Simulation summary

## TiZn2 (P63/mmc)
PBE results
net moment per formula unit: 1.23 μB

## SrSi2 (P6/mmm)
r2SCAN results
net moment per formula unit: 0.00 μB

## tetracobalt nitride (Pm-3m)
PBEsol results
net moment per formula unit: 6.18 μB

## Ba16Ga8TaNb7O48 (Fm-3m)
r2SCAN results
net moment per formula unit: 0.00 μB

## Ti6AlSi (P-6m2)
r2SCAN results
net moment per formula unit: 0.00 μB

## La11V4O26 (P-1)
r2SCAN+U results
net moment per formula unit: 1.00 μB

## UAuAl (Pnma)
r2SCAN results
net moment per formula unit: 0.00 μB

## NaMgSb (P4/nmm)
r2SCAN results
net moment per formula unit: 0.00 μB

## CrSbCo2O6 (Cmcm)
r2SCAN results
remark: another spin order may be lower
net moment per formula unit: 5.0 μB

## MgZnBe2Te4 (P2/m)
r2SCAN results
net moment per formula unit: 0.00 μB

## BaSr3Pt2 (P-3m1)
r2SCAN results
net moment per formula unit: 0.00 μB

## bismuth diselenide (C2/m)
vdW-DF-cx results
net moment per formula unit: 0.00 μB

## Ti4RuGe (F-43m)
r2SCAN results
net moment per formula unit: 0.00 μB

## Ta2VS2Se4 (P3m1)
rev-vdW-DF2 results
remark: another spin order may be lower
net moment per formula unit: 0.83 μB

## Hf3Zn5 (R-3m)
r2SCAN results
net moment per formula unit: 2.52 μB

## Cu5Zn4Ga (P4/nmm)
r2SCAN results
net moment per formula unit: 0.00 μB

## NaFeSe3 (R-3)
PBEsol results
net moment per formula unit: 0.00 μB

## PbZn(BO3)2 (P21/c)
r2SCAN results
net moment per formula unit: 0.00 μB

## CoNi5 (P4/mmm)
r2SCAN results
net moment per formula unit: 5.47 μB

## HgWO4 (C2/c)
HSE06 results
net moment per formula unit: 0.00 μB

## Li3V8ZnO16 (P-4m2)
PBE+U results
net moment per formula unit: 0.00 μB

## Y3NiAl3 (C2/m)
r2SCAN results
net moment per formula unit: 0.00 μB

## Cs3Bi7 (R3)
PBE results
net moment per formula unit: 0.00 μB

## Hf2MoMn3 (R-3m)
r2SCAN results
remark: doubtful
net moment per formula unit: 3.91 μB